Computed values

At the r2SCAN level, CuLuCs₂Br₆ [Fm-3m] shows a cell volume of 1292 Å³ and a number of atoms in the cell of 40.
At the MS1 level, ZnCaSrN₂ [I4mm] shows a unit-cell volume (Z = 2) of 178.4 Å³.
According to rev-vdW-DF2, zinc-blende silver chloride has a volume of the conventional unit cell (Z = 4) of 216.0 Å³.
According to HSE06, AlZn₃Rh₄ [I4/mmm] has a cell volume V (16 atoms) of 212.6 Å³.
At the r2SCAN level, Si₁₆BC₁₄N [Pmm2] shows a unit-cell volume of 332.8 Å³, a number of formula units Z of 1 and a volume per atom of 10.40 Å³.
According to SevenNet-0 (machine-learned potential), CdHg2ZnS4 [P1] has a cell volume V of 401.1 Å³, a number of formula units Z of 2 and a volume per atom of 25.07 Å³.
According to PBEsol, MgCdZn2Te4 [I-42m] has a unit-cell volume of 491.8 Å³ and a number of formula units Z of 2.
At the rSCAN level, AlHg₂CuSe₄ [I-42m] shows a cell volume (Z = 2) of 407.0 Å³.
At the LDA level, MgSiF6 [Fm-3m] shows a conventional cell volume (Z = 4) of 382.9 Å³ and a volume per atom of 11.97 Å³.
According to rVV10, Ti₂WSe₆ [C2/m] has a volume of the unit cell of 395.5 Å³ and a number of atoms in the cell of 18.
At the rev-vdW-DF2 level, Zr₃Si₂ [P4/mbm] shows a unit cell volume of 185.4 Å³ and a number of formula units Z of 2.
According to r2SCAN, Zn₄AgSc [F-43m] has a unit cell volume of 380.2 Å³ and a number of atoms in the cell of 24.
At the PBEsol level, RuTa [P4/mmm] shows a volume of the unit cell (Z = 1) of 31.03 Å³ and a volume per atom of 15.52 Å³.
According to r2SCAN+U, Mn₂Ni₃Ca₂O₁₂ [P-1] has a unit cell volume (Z = 1) of 217.4 Å³.
At the r2SCAN level, BiGaO2 [P63/mmc] shows a volume of the unit cell of 115.8 Å³ and a number of atoms in the cell of 8.
According to SevenNet-0 (machine-learned potential), Au [Im-3m] has a unit-cell volume (2 atoms) of 36.54 Å³.
At the PBEsol level, Al₂TaTi₃C₂ [P3m1] shows a unit cell volume of 109.7 Å³, a number of formula units Z of 1 and a volume per atom of 13.72 Å³.
At the r2SCAN+U level, Dy₂MoO₆ (dysprosium oxymolybdate) [C2/c] shows a unit cell volume of 911.5 Å³, a number of formula units Z of 8 and a volume per atom of 12.66 Å³.
According to revPBE+D3, Hg₃Tl₂S₄ [C2/c] has a unit cell volume (Z = 4) of 906.5 Å³.
At the r2SCAN+rVV10 level, MgMnFeS3 [P4/nmm] shows a conventional cell volume of 208.6 Å³ and a number of formula units Z of 2.
According to r2SCAN+rVV10, HgBaGeSe₄ [Ama2] has a volume of the unit cell (Z = 4) of 836.9 Å³.
At the r2SCAN level, VN (vanadium nitride) [P6₃/mmc] shows a cell volume (4 atoms) of 33.80 Å³.
According to SevenNet-l3i5 (machine-learned potential), Pb₂ZrTiO₆ (PZT 50/50) [Amm2] has a unit cell volume (20 atoms) of 287.3 Å³.
According to PBEsol, InCu₂Ca₂ [Immm] has a unit cell volume (10 atoms) of 216.3 Å³.